DFT results

At the r2SCAN+rVV10 level, BiTl2SbTe4 (space group P2/m) shows a cell volume (8 atoms) of 272.1 Å³.
At the PET-MAD-S 1.6 (machine-learned potential) level, antifluorite lithium selenide (space group Fm-3m) shows a cell volume of 214.4 Å³ and a number of formula units Z of 4.
At the GGA-PBEsol level, CuSiAsS (space group R3m) shows a unit cell volume (hexagonal axes, Z = 3) of 225.3 Å³.
According to r²SCAN, rock-salt lutetium bismuthide (space group Fm-3m) has a unit cell volume (Z = 4) of 238.6 Å³.
According to rev-vdW-DF2, SnTe (space group Pnma) has a unit-cell volume (Z = 4) of 257.1 Å³.
At the SevenNet-l3i5 (machine-learned potential) level, SnZrPb2O6 (space group P4/mmm) shows a unit cell volume of 144.9 Å³ and a number of atoms in the cell of 10.
At the rev-vdW-DF2 level, Al2OSe2 (space group R-3m) shows a cell volume (hexagonal axes, Z = 3) of 331.4 Å³.
At the r2SCAN+rVV10 level, HgLaNaF6 (space group P3) shows a unit cell volume of 119.2 Å³ and a number of formula units Z of 1.
At the GGA-PBE level, fcc gold shows a unit cell volume (4 atoms) of 71.67 Å³.
According to r2SCAN+U, FeK3BrF5 (space group P4/m) has a cell volume of 195.9 Å³ and a number of formula units Z of 1.
According to rev-vdW-DF2, GaN (gallium nitride) (space group P63/mmc) has a unit cell volume (Z = 2) of 63.27 Å³ and a volume per atom of 15.82 Å³.
According to r²SCAN, Be2LaH7 (space group P21) has a cell volume V of 203.6 Å³ and a number of atoms in the cell of 20.
At the MACE-MPA-0 (machine-learned potential) level, SrZrO3 (strontium zirconate) (space group Imma) shows a volume of the unit cell (20 atoms) of 288.4 Å³.
At the r²SCAN level, Th2AsP2 (space group P4/nmm) shows a unit cell volume of 243.9 Å³ and a number of formula units Z of 2.
At the PET-OMat-S (machine-learned potential) level, Pt4CuIr (space group I422) shows a unit cell volume of 186.8 Å³ and a number of atoms in the cell of 12.
According to r²SCAN, CuK2CsO2 (space group Pnnm) has a conventional cell volume of 279.6 Å³, a number of atoms in the cell of 12 and a volume per atom of 23.30 Å³.
According to vdW-DF3-opt1, In2Se (indium(I) selenide) (space group P-3m1) has a conventional cell volume (Z = 1) of 80.95 Å³ and a volume per atom of 26.98 Å³.
According to DFT-LDA, ScLaMgO4 (space group I4mm) has a volume of the unit cell (14 atoms) of 166.1 Å³ and a volume per atom of 11.86 Å³.
At the r²SCAN level, AlCsTe3 (space group P21/c) shows a volume of the unit cell of 832.2 Å³, a number of formula units Z of 4 and a volume per atom of 41.61 Å³.
According to GGA-PBEsol, Sc3As2S (space group P-3m1) has a unit cell volume (6 atoms) of 113.4 Å³.
At the MS1 level, NiGe2 (nickel digermanide) (space group I4/mcm) shows a volume of the conventional unit cell of 169.2 Å³, a number of atoms in the cell of 12 and a volume per atom of 14.10 Å³.
At the PET-OMat-S (machine-learned potential) level, NaO (sodium peroxide) (space group P-62m) shows a unit-cell volume (12 atoms) of 154.0 Å³.
At the r²SCAN level, In7Sr2Ge (space group P-4m2) shows a cell volume of 286.6 Å³ and a number of formula units Z of 1.
According to r2SCAN+U, VAgTl2Cl6 (space group C2/m) has a unit cell volume of 560.2 Å³, a number of formula units Z of 2 and a volume per atom of 28.01 Å³.